DFT results

[DFT (r2SCAN)] CoZn in Fd-3m: maximum magnetic moment on an individual atom = 1.82 μ_B, net magnetization = 0.00 T, absolute DOS spin polarization at E_F = 0.0 %, energy gain of the FM state over the most stable alternative spin configuration = -20.3 meV per magnetic atom
[r²SCAN+rVV10] CdI2-type vanadium diiodide in P3̄m1: maximum magnetic moment on an individual atom = 2.63 μ_B, net magnetization = 0.00 T, energy gain of the FM state over the most stable alternative spin configuration = -7 meV per magnetic atom
[DFT (PBE)] monoclinic TaMnCo₂As₂ in P2₁/m: maximum magnetic moment on an individual atom = 3.03 μ_B, net magnetization = 0.00 T, absolute DOS spin polarization at E_F = 0.0 %, energy gain of the FM state over the most stable alternative spin configuration = -24 meV per magnetic atom
[DFT (r2SCAN)] NaMn2CuAs2 in P4/nmm: maximum magnetic moment on an individual atom = 3.94 μ_B, net magnetization = 0.00 T, energy gain of the FM state over the most stable alternative spin configuration = -399 meV per magnetic atom
[r²SCAN+U] orthorhombic FeMoO₃ in Pnma: maximum magnetic moment on an individual atom = 3.37 μ_B, net magnetization = 0.43 T, energy gain of the FM state over the most stable alternative spin configuration = -54 meV per magnetic atom
[r²SCAN+U] triclinic FeTcF₆ in P1̄: maximum magnetic moment on an individual atom = 3.48 μ_B, net magnetization = 0.11 T, energy gain of the FM state over the most stable alternative spin configuration = -28.6 meV per magnetic atom
[DFT (r2SCAN)] hexagonal Ti₆BePb₂ in P6̄2m (remark: the magnetic order is undecided): maximum magnetic moment on an individual atom = 0.42 μ_B, net magnetization = 0.01 T, absolute DOS spin polarization at E_F = 5 %, energy gain of the FM state over the most stable alternative spin configuration = -3.6 meV per magnetic atom
[r²SCAN+rVV10] Rb2MnCl4F2 in I4/mmm: maximum magnetic moment on an individual atom = 2.52 μ_B, net magnetization = 0.00 T, energy gain of the FM state over the most stable alternative spin configuration = -3 meV per magnetic atom
[DFT (r2SCAN)] tetragonal LuMn₂Al in I4/mmm: maximum magnetic moment on an individual atom = 3.77 μ_B, net magnetization = 0.00 T, absolute DOS spin polarization at E_F = 0.0 %, energy gain of the FM state over the most stable alternative spin configuration = -94.1 meV per magnetic atom
[DFT (r2SCAN)] cubic Ti₄N₃ in Pm3̄m: maximum magnetic moment on an individual atom = 0.24 μ_B, net magnetization = 0.19 T, absolute DOS spin polarization at E_F = 19 %, energy gain of the FM state over the most stable alternative spin configuration = 6 meV per magnetic atom
[DFT (r2SCAN)] cubic LaMn in Pm3̄m: maximum magnetic moment on an individual atom = 4.34 μ_B, net magnetization = 0.82 T, absolute DOS spin polarization at E_F = 16 %
[DFT (r2SCAN)] CuPdO2 in Pmmm: maximum magnetic moment on an individual atom = 0.51 μ_B, net magnetization = 0.00 T, absolute DOS spin polarization at E_F = 0.0 %, energy gain of the FM state over the most stable alternative spin configuration = -32 meV per magnetic atom
[DFT (r2SCAN)] tetragonal Ti₄FeSi₃ in I4/mcm: maximum magnetic moment on an individual atom = 2.44 μ_B, net magnetization = 0.00 T, absolute DOS spin polarization at E_F = 0.0 %, energy gain of the FM state over the most stable alternative spin configuration = -24 meV per magnetic atom
[DFT (r2SCAN)] orthorhombic Mn₄Co₄BP₃ in Pmn2₁: maximum magnetic moment on an individual atom = 3.27 μ_B, net magnetization = 1.26 T, absolute DOS spin polarization at E_F = 36 %, energy gain of the FM state over the most stable alternative spin configuration = 40 meV per magnetic atom
[r²SCAN+rVV10] VMnAs2 in P-3m1: maximum magnetic moment on an individual atom = 3.52 μ_B, net magnetization = 0.00 T, absolute DOS spin polarization at E_F = 0.0 %, energy gain of the FM state over the most stable alternative spin configuration = -19 meV per magnetic atom
[r²SCAN+rVV10] triclinic CrIBr₂ in P1: maximum magnetic moment on an individual atom = 2.90 μ_B, net magnetization = 0.30 T, energy gain of the FM state over the most stable alternative spin configuration = 2.3 meV per magnetic atom